First-principles data

Cu2GaBS4 (I-4), S on the B site (S_B) by r2SCAN with HSE06 band edges -> number of unpaired spins in charge state +1 0.00, number of unpaired spins in charge state 0 1, number of unpaired spins in charge state -1 0.00, number of unpaired spins in charge state -2 1, number of unpaired spins in charge state -3 0.00
Co5Ir (Pmmn) by r²SCAN -> heat of formation 0.01 eV/atom
LaRhPdP2 (P4/nmm) by r²SCAN -> bulk modulus K 143 GPa
ZrTi2O6 (P1) by HSE -> theoretical smallest direct band-gap energy Eg,dir 4.38 eV, theoretical band gap including spin-orbit coupling 4.37 eV
HgGeS (P3m1) by GW (G0W0 from r2SCAN) -> theoretical smallest direct band-gap energy Eg,dir 2.16 eV, quasiparticle residue at the top of the valence band 0.76, spectral weight of the quasiparticle peak at the CBM 0.79, theoretical band gap including spin-orbit coupling 1.27 eV, theoretical smallest same-k valence-to-conduction gap with SOC 2.09 eV
P4/mmm FePd(001) on R3m BaTiO3(11-20) by r2SCAN+rVV10 (remark: this method failed a lab check: work of separation) -> work of separation per unit area 1.65 J m-2
V4Ga2CN (P-3m1) by r²SCAN -> Vzz(Ga) -12.9 ×10²¹ V/m², electric field gradient asymmetry η at the gallium nucleus 0.00, Ga quadrupolar coupling magnitude 53.4 MHz, max. NQR freq. (Ga) 26.7 MHz, Vzz(C) 0.11 ×10²¹ V/m², electric field gradient asymmetry η at the carbon nucleus 0.00
LaNbO4 (P2/c) by r²SCAN -> E_hull 7 meV atom⁻¹, E_coh 7.04 eV/atom, ρ_calc 5.94 g cm⁻³ [observed: LaNbO4 (monoclinic, C2/c): density = 5.906 g/cm³ (powder, X-ray density, XRD unit cell)]
Ir2Cu3Zn3 (Pmmm) by r²SCAN -> reflectance at a wavelength of 450 nm 49 %, reflectance at a wavelength of 550 nm 54 %, reflectance at a wavelength of 633 nm 56 %, reflectance at a wavelength of 650 nm 56 %
Co2Pt9Zn (P4/mmm) by r2SCAN with spin–orbit coupling -> magnetocrystalline anisotropy constant -0.44 MJ/m³, magnetocrystalline energy -0.24 meV per magnetic atom, spin magnetisation 0.40 T
MgIrNiIn (F-43m) by PET-OMat-S (machine-learned potential) -> polycrystalline shear modulus in the Voigt-Reuss-Hill approximation 26.14 GPa, VRH-averaged elastic modulus E 73.66 GPa, c11 136.3 GPa, c12 134.7 GPa, c44 83.30 GPa, ν_VRH 0.409
tetragonal WO3 (P4/ncc) by r²SCAN -> W 5d PDOS per atom integrated over occupied states 3.0, centroid of the occupied W 5d PDOS (E_VBM = 0) -4.29 eV, O 2p PDOS per atom integrated over occupied states 4.8, centroid of the occupied O 2p PDOS (E_VBM = 0) -2.61 eV